Simulation summary

Q: What does r²SCAN give for Al3Ga3As2Sb4 (C222)?
A: The density of states within about 0.4 eV of the Fermi level is 0.340 states/eV per atom.

Q: What does GGA-PBEsol give for Mn2Ru3Zn (P-3m1)?
A: The density of states within about 0.4 eV of the Fermi level is 0.864 states/eV per atom, the spin polarisation near the Fermi level is 45.48 % and the largest spin moment on one atom is 2.587 μB.

Q: What does r²SCAN give for Au at the Ag position (Au_{Ag}) in LaYAgZn (F4̄3m) (1 out of 8)?
A: The density of states within about 0.4 eV of the Fermi level is 0.881 states/eV per atom.

Q: What does LDA (VWN) give for LaLuNi₆Cu₄ (P6/mmm)?
A: The density of states within about 0.4 eV of the Fermi level is 0.776 states/eV per atom.

Q: What does HSE give for pyrite IrO₂?
A: The density of states within about 0.4 eV of the Fermi level is 0.533 states/eV per atom.

Task: estimate the v2-sregTM result for Ca4MgIn3 (R-3m).
Answer: density of states within about 0.4 eV of the Fermi level 0.505 states/eV per atom

Q: What does HSE give for Mn₈BC₃ (P422)?
A: The density of states within about 0.4 eV of the Fermi level is 0.695 states/eV per atom and the highest zone-centre vibration of the computed cell is 560.8 cm⁻¹.

Q: What does OFR2 give for Zr2Nb (Cmcm)?
A: The density of states within about 0.4 eV of the Fermi level is 1.391 states/eV per atom.

Q: What does LDA give for Ti₄CoS₈ (C2/m)?
A: The density of states within about 0.4 eV of the Fermi level is 0.447 states/eV per atom, the spin polarisation near the Fermi level is -4.23 % and the largest spin moment on one atom is 0.478 μB.

Q: What does MS-B86bl give for Zr₃Si (Pm3̄n)?
A: The density of states within about 0.4 eV of the Fermi level is 1.180 states/eV per atom.

Task: estimate the r²SCAN result for Nb at the Ru position (Nb_{Ru}) in Ru₂B₃ (P6₃/mmc) (1 out of 16).
Answer: density of states within about 0.4 eV of the Fermi level 0.221 states/eV per atom

Q: What does HSE give for L11 PdAg (R-3m)?
A: The density of states within about 0.4 eV of the Fermi level is 0.341 states/eV per atom.